Simulation summary

intermetallic W<sub>3</sub>Ru<sub>3</sub>Pt<sub>2</sub> (Pmmm) / r2SCAN meta-GGA / calculated E<sub>g</sub>: 0.0 eV